Crystal, Symmetry, Functional, Computed absorption onset relative to the band gap [eV], Photon energy hν at the 10 per micron onset of direct absorption [eV], α_dir(589 nm) [per μm], Maximum theoretical PV efficiency for a 0.5-micrometer-thick absorber (direct absorption only) [%]
tetragonal bismuth oxytelluride, "I4/mmm, tetragonal", r²SCAN shifted to the HSE06 gap, 1.38, 1.91, 18, 1.2
K4BeBi2, R-3m, r²SCAN+rVV10 shifted to the HSE06 gap, 0.71, 2.43, 4.5, 17.0